Simulation summary

Compound & Symmetry & Theory & Unit-cell volume (20 atoms) [Å³] \\
\hline
AlTi$_{3}$O & Cmcm & r2SCAN & 274.0 \\